CO2 (space group Pa-3), at 2 GPa | v2-sregTM (remark: doubtful) | hole mass (harmonic mean over directions): 4.035 m_e
MgHgZn2Se4 (space group I-42m) | DFT-PBEsol | hole mass (harmonic mean over directions): 0.223 m_e
strontium hexafluoroplumbate (SrPbF₆) (space group R3̄) | MN15-L (remark: doubtful) | hole mass (harmonic mean over directions): 2.755 m_e
gallium nitride (GaN) (space group R3m) | DFT-PBEsol | hole mass (harmonic mean over directions): 0.388 m_e [measured: GaN (phase not stated): hole mass 0.6 m_e (4 K)]
Se2 Te4 W3 (space group P3m1), [11̄00] axis strained uniaxially by +1.6% | SCAN (remark: doubtful: the gap is so narrow that the bands may be inverted) | hole mass (harmonic mean over directions): 0.583 m_e
Ag2 Ge1 S3 (space group Cc), biaxially strained by +3% in the (001) plane | DFT-r2SCAN | hole mass (harmonic mean over directions): 0.763 m_e | energy relative to the unstrained cell: 10.12 meV/atom | mean in-plane stress, positive in tension: 2.424 GPa
C₁₆H₆S₆ (space group C2/c), under an applied pressure of 3 GPa | r²SCAN+D3(BJ) | hole mass (harmonic mean over directions): 0.950 m_e
Ag1 Cu1 Ge2 N2 O2 (space group Pm) | DFT-PBEsol | hole mass (harmonic mean over directions): 1.032 m_e | shear modulus (Hill average): 42.89 GPa | Young's modulus (Hill average): 107.4 GPa | highest zone-centre vibration of the computed cell: 865.2 cm⁻¹ | energy of mixing from CuGeNO and AgGeNO in the Pmc21 structure: -8.144 meV/atom | Poisson's ratio (Hill average): 0.253
As1 F6 Ni1 Rb1 (space group P3) | DFT-r2SCAN (remark: doubtful) | hole mass (harmonic mean over directions): 7.109 m_e
Cl4 Cs2 I2 Te1 (space group I4/m) | LAK | hole mass (harmonic mean over directions): 1.901 m_e
C₁₂H₁₆HgN₂S₈ (space group C2/m) | DFT (LDA) (remark: doubtful) | hole mass (harmonic mean over directions): 2.414 m_e
Al2 Ba1 Hf1 O6 (space group R3̄) | DFT-HSE06 (remark: doubtful) | hole mass (harmonic mean over directions): 2.081 m_e